- BiSb3Te6 (Pm): PET-OMAD-S+D3(BJ) (machine-learned potential) lowest Γ-point phonon frequency excluding acoustic modes (imaginary reported as negative) 46.49 cm⁻¹
- Cu11V6O26 (P-1): r2SCAN electron band mass 33.00 m₀
- CdSiAs2(110) (I-42d) on top of Cs2P3(001) (Fmmm): r2SCAN+rVV10 ideal work of separation 0.28 J/m², minimum atom–atom distance between film and substrate 3.51 Å, potential step due to the interface dipole 2.83 eV
- wolframite-type nickel molybdate, -2% biaxial strain in the (001) plane: MACE-MPA-0+D3(BJ) (machine-learned potential) (remark: not the ground state) cell volume per atom 10.6 Å3/atom